Calculated properties

Tm4Ni13C4 (Cmmm)
functional: DFT (r2SCAN)
volume-specific absorption cross-section σ_abs/V of a small sphere in H₂O (400–700 nm): 18 μm²/μm³
volume-specific absorption cross-section σ_abs/V of a small sphere in H₂O (700–1350 nm): 5.8 μm²/μm³

MnCo3H4 (Pm-3m)
functional: DFT (r2SCAN)
volume-specific absorption cross-section σ_abs/V of a small sphere in H₂O (400–700 nm): 14 μm²/μm³
volume-specific absorption cross-section σ_abs/V of a small sphere in H₂O (700–1350 nm): 5.7 μm²/μm³

SrCa2Rh (Cmcm)
functional: DFT (r2SCAN)
volume-specific absorption cross-section σ_abs/V of a small sphere in H₂O (400–700 nm): 30 μm²/μm³
volume-specific absorption cross-section σ_abs/V of a small sphere in H₂O (700–1350 nm): 7.5 μm²/μm³

CaCo2ZnGe2 (P-3m1)
functional: DFT (r2SCAN)
volume-specific absorption cross-section σ_abs/V of a small sphere in H₂O (400–700 nm): 21 μm²/μm³
volume-specific absorption cross-section σ_abs/V of a small sphere in H₂O (700–1350 nm): 6.0 μm²/μm³

Ba2Ag4InGe3 (P-4m2)
functional: DFT (r2SCAN)
volume-specific absorption cross-section σ_abs/V of a small sphere in H₂O (400–700 nm): 27 μm²/μm³
volume-specific absorption cross-section σ_abs/V of a small sphere in H₂O (700–1350 nm): 6.6 μm²/μm³

Ba2Ag12Al5 (R-3m)
functional: DFT (r2SCAN)
volume-specific absorption cross-section σ_abs/V of a small sphere in H₂O (400–700 nm): 21 μm²/μm³
volume-specific absorption cross-section σ_abs/V of a small sphere in H₂O (700–1350 nm): 3.8 μm²/μm³

La2AgIn (P4/mmm)
functional: DFT (r2SCAN)
volume-specific absorption cross-section σ_abs/V of a small sphere in H₂O (400–700 nm): 21 μm²/μm³
volume-specific absorption cross-section σ_abs/V of a small sphere in H₂O (700–1350 nm): 5.0 μm²/μm³

YNi4Cu (P-6m2)
functional: DFT (r2SCAN)
volume-specific absorption cross-section σ_abs/V of a small sphere in H₂O (400–700 nm): 17 μm²/μm³
volume-specific absorption cross-section σ_abs/V of a small sphere in H₂O (700–1350 nm): 4.1 μm²/μm³

ThBe13 (Fm-3c)
functional: DFT (r2SCAN)
volume-specific absorption cross-section σ_abs/V of a small sphere in H₂O (400–700 nm): 12 μm²/μm³
volume-specific absorption cross-section σ_abs/V of a small sphere in H₂O (700–1350 nm): 7.0 μm²/μm³

Ta6Mo5Pd (Immm)
functional: DFT (r2SCAN)
volume-specific absorption cross-section σ_abs/V of a small sphere in H₂O (400–700 nm): 11 μm²/μm³
volume-specific absorption cross-section σ_abs/V of a small sphere in H₂O (700–1350 nm): 3.6 μm²/μm³

Bi3OTe3 (P63/m)
functional: r2SCAN+rVV10
volume-specific absorption cross-section σ_abs/V of a small sphere in H₂O (400–700 nm): 9.5 μm²/μm³
volume-specific absorption cross-section σ_abs/V of a small sphere in H₂O (700–1350 nm): 0.67 μm²/μm³

BaMgAlSn2 (I-4m2)
functional: DFT (r2SCAN)
volume-specific absorption cross-section σ_abs/V of a small sphere in H₂O (400–700 nm): 11 μm²/μm³
volume-specific absorption cross-section σ_abs/V of a small sphere in H₂O (700–1350 nm): 5.6 μm²/μm³

Hf2AsPS2 (Imm2)
functional: DFT (r2SCAN)
volume-specific absorption cross-section σ_abs/V of a small sphere in H₂O (400–700 nm): 6.9 μm²/μm³
volume-specific absorption cross-section σ_abs/V of a small sphere in H₂O (700–1350 nm): 6.2 μm²/μm³

Ta4BS5 (C2/m)
functional: DFT (r2SCAN)
volume-specific absorption cross-section σ_abs/V of a small sphere in H₂O (400–700 nm): 12 μm²/μm³
volume-specific absorption cross-section σ_abs/V of a small sphere in H₂O (700–1350 nm): 4.1 μm²/μm³

SnMo6S8 (R-3)
functional: DFT (r2SCAN)
volume-specific absorption cross-section σ_abs/V of a small sphere in H₂O (400–700 nm): 7.8 μm²/μm³
volume-specific absorption cross-section σ_abs/V of a small sphere in H₂O (700–1350 nm): 2.3 μm²/μm³

CaRhIrGa2 (I-4m2)
functional: DFT (r2SCAN)
volume-specific absorption cross-section σ_abs/V of a small sphere in H₂O (400–700 nm): 19 μm²/μm³
volume-specific absorption cross-section σ_abs/V of a small sphere in H₂O (700–1350 nm): 4.1 μm²/μm³

Pd3Pt2In2 (C2/m)
functional: DFT (r2SCAN)
volume-specific absorption cross-section σ_abs/V of a small sphere in H₂O (400–700 nm): 21 μm²/μm³
volume-specific absorption cross-section σ_abs/V of a small sphere in H₂O (700–1350 nm): 5.1 μm²/μm³

Ca2SnN (Cmcm)
functional: DFT (r2SCAN)
volume-specific absorption cross-section σ_abs/V of a small sphere in H₂O (400–700 nm): 23 μm²/μm³
volume-specific absorption cross-section σ_abs/V of a small sphere in H₂O (700–1350 nm): 3.6 μm²/μm³

Sc5PtCu4 (P4/mmm)
functional: DFT (r2SCAN)
volume-specific absorption cross-section σ_abs/V of a small sphere in H₂O (400–700 nm): 28 μm²/μm³
volume-specific absorption cross-section σ_abs/V of a small sphere in H₂O (700–1350 nm): 7.8 μm²/μm³

FeCu2 (I4/mmm)
functional: DFT (r2SCAN)
volume-specific absorption cross-section σ_abs/V of a small sphere in H₂O (400–700 nm): 22 μm²/μm³
volume-specific absorption cross-section σ_abs/V of a small sphere in H₂O (700–1350 nm): 4.1 μm²/μm³

Ti6NiRh (I4/mmm)
functional: DFT (r2SCAN)
volume-specific absorption cross-section σ_abs/V of a small sphere in H₂O (400–700 nm): 14 μm²/μm³
volume-specific absorption cross-section σ_abs/V of a small sphere in H₂O (700–1350 nm): 4.1 μm²/μm³

Ru2Zn2Ge (P4/mbm)
functional: DFT (r2SCAN)
volume-specific absorption cross-section σ_abs/V of a small sphere in H₂O (400–700 nm): 16 μm²/μm³
volume-specific absorption cross-section σ_abs/V of a small sphere in H₂O (700–1350 nm): 5.4 μm²/μm³

Sr3Pt3Zn2 (Cmcm)
functional: DFT (r2SCAN)
volume-specific absorption cross-section σ_abs/V of a small sphere in H₂O (400–700 nm): 22 μm²/μm³
volume-specific absorption cross-section σ_abs/V of a small sphere in H₂O (700–1350 nm): 7.2 μm²/μm³

NpRu2RhB2 (Cmmm)
functional: DFT (r2SCAN)
volume-specific absorption cross-section σ_abs/V of a small sphere in H₂O (400–700 nm): 12 μm²/μm³
volume-specific absorption cross-section σ_abs/V of a small sphere in H₂O (700–1350 nm): 4.3 μm²/μm³

PdAu4Zn5 (P4/mmm)
functional: DFT (r2SCAN)
volume-specific absorption cross-section σ_abs/V of a small sphere in H₂O (400–700 nm): 22 μm²/μm³
volume-specific absorption cross-section σ_abs/V of a small sphere in H₂O (700–1350 nm): 0.95 μm²/μm³

Ni3Ga2Al2 (R-3m)
functional: DFT (r2SCAN)
volume-specific absorption cross-section σ_abs/V of a small sphere in H₂O (400–700 nm): 22 μm²/μm³
volume-specific absorption cross-section σ_abs/V of a small sphere in H₂O (700–1350 nm): 5.5 μm²/μm³

La2CoNiC (P4/mmm)
functional: DFT (r2SCAN)
volume-specific absorption cross-section σ_abs/V of a small sphere in H₂O (400–700 nm): 19 μm²/μm³
volume-specific absorption cross-section σ_abs/V of a small sphere in H₂O (700–1350 nm): 5.0 μm²/μm³

Y5Au4Zn (P4/mmm)
functional: DFT (r2SCAN)
volume-specific absorption cross-section σ_abs/V of a small sphere in H₂O (400–700 nm): 27 μm²/μm³
volume-specific absorption cross-section σ_abs/V of a small sphere in H₂O (700–1350 nm): 7.4 μm²/μm³

Mg2Pd2Ga (C2/c)
functional: DFT (r2SCAN)
volume-specific absorption cross-section σ_abs/V of a small sphere in H₂O (400–700 nm): 20 μm²/μm³
volume-specific absorption cross-section σ_abs/V of a small sphere in H₂O (700–1350 nm): 4.3 μm²/μm³

Ag4In2Ga5 (Immm)
functional: DFT (r2SCAN)
volume-specific absorption cross-section σ_abs/V of a small sphere in H₂O (400–700 nm): 7.6 μm²/μm³
volume-specific absorption cross-section σ_abs/V of a small sphere in H₂O (700–1350 nm): 1.8 μm²/μm³

ThFe4Al8 (I4/mmm)
functional: DFT (r2SCAN)
volume-specific absorption cross-section σ_abs/V of a small sphere in H₂O (400–700 nm): 12 μm²/μm³
volume-specific absorption cross-section σ_abs/V of a small sphere in H₂O (700–1350 nm): 3.8 μm²/μm³

ScNi5Zn7 (Imm2)
functional: DFT (r2SCAN)
volume-specific absorption cross-section σ_abs/V of a small sphere in H₂O (400–700 nm): 17 μm²/μm³
volume-specific absorption cross-section σ_abs/V of a small sphere in H₂O (700–1350 nm): 4.5 μm²/μm³